Crystal & Space group & System & Functional & Remark & Result \\
\hline
RbCuMn2Cl7 & I-4m2 & - & HSE06 & - & sizes of the largest moments within atomic spheres (Mn) 4.45 μB; sizes of the largest moments within atomic spheres (Cu) 0.70 μB \\
C₁₂H₁₉NNiSi & P-1, No. 2 & - & r2SCAN with spin–orbit coupling & - & valence spin splitting 0.00 meV; valence spin splitting coefficient α 0.00 eV Å; conduction spin splitting 0.00 meV; conduction spin splitting coefficient α 0.00 eV Å \\
Ni₄ScAs₂ & P4₂/mnm, No. 136 & - & LDA & doubtful: it includes the strain energy of another functional's geometry & energy of formation -0.6 eV per atom \\
non-crystalline Si–As–Se (25 at.% Si, 5 at.% As and 70 at.% Se) & - & - & r2SCAN+rVV10 & a learned potential made the glass; its conductivities tend to be high & Cahill-Pohl minimum thermal conductivity at 300 K 0.24 W/(m K); Cahill-Pohl minimum thermal conductivity at high temperature 0.24 W/(m K); longitudinal speed of sound 2.13 km/s; transverse speed of sound 1.12 km/s \\
Pt₆MnTa & P4/mmm, No. 123 & - & r2SCAN & - & magnetisation 0.47 T; spin polarisation at Fermi level 7 % \\
SnNbHf & P4/nmm, No. 129 & - & r2SCAN & - & volume 21 Å³ per atom \\
Dy₂W₃O₁₂ (dysprosium(III) tungstate) & C2/c, No. 15 & - & r2SCAN & - & static permittivity 11 \\
RhIrScMg & F-43m, No. 216 & - & PET-OMAD-S (machine-learned potential) & - & longitudinal speed of sound in a polycrystal 4.923 km/s; transverse speed of sound in a polycrystal 2.657 km/s; elastic Debye temperature 355.2 K \\
NiCoFe₂Mn & Fmm2, No. 42 & +2% uniaxial strain along [010] & HSE12s & - & net moment 2.5 μB per atom \\
Zn₂BaF₆ & P-31m, No. 162 & - & HSE06 & - & electronic permittivity 2.14; refractive index 1.46; birefringence 0.006; reflectance below the gap 0.035; electronic polarisability 9.12 Å³ per formula unit \\
Ca3GeN3 & R-3 & - & r2SCAN & - & rms displacement at 298 K (Ca, c) 0.083 Å; rms displacement at 298 K (Ca, perpendicular to c) 0.079 Å; rms displacement at 298 K (Ge, c) 0.066 Å; rms displacement at 298 K (Ge, perpendicular to c) 0.064 Å; rms displacement at 298 K (N, c) 0.093 Å; rms displacement at 298 K (N, perpendicular to c) 0.078 Å \\
Rb2TeS3 & P21/c & - & r2SCAN+rVV10 & - & electrons per atom (filled shells, Rb 4p) 6.0; band centre from the valence band top (filled shells, Rb 4p) -9.71 eV; electrons per atom (filled shells, Te 5s) 1.8; band centre from the valence band top (filled shells, Te 5s) -11.37 eV; electrons per atom (filled shells, Te 5p) 3.2; electrons per atom (filled shells, S 3p) 4.9 \\
Ru₃Y₂Ge₅ & Ibam, No. 72 & - & r2SCAN & - & plasma frequency 1.44 eV; rms Fermi velocity 3.37 ×10⁵ m/s; resistivity times mean free path 87.1 ×10⁻¹⁶ Ω m²; lowest plasma frequency 0.79 eV; highest plasma frequency 1.93 eV; resistivity times mean free path along best axis 53.0 ×10⁻¹⁶ Ω m² \\
Ni₁₁Sc₃Si₄ & P6₃/mmc, No. 194 & - & r2SCAN & - & interband ε2 (0.5 eV) 124; interband ε2 (0.75 eV) 70; interband ε2 (1 eV) 51; interband ε2 (1.25 eV) 36; interband ε2 (1.5 eV) 28; interband ε2 (2 eV) 21 \\
Mg₃SrBa₃ & Cmmm, No. 65 & - & r2SCAN & - & field gradient Vzz (Sr) 1.93 ×10²¹ V/m²; field gradient's asymmetry (Sr) 0.90; quadrupole coupling size (Sr) 14.3 MHz; highest NQR line (Sr) 2.21 MHz \\
PdRhV₆ & Pm-3, No. 200 & - & PBEsol & - & lowest optical phonon at the zone centre (negative if imaginary) 122.0 cm⁻¹; electron-phonon coupling constant λ 0.849; electrons' mean free path at 300 K 1.846 nm \\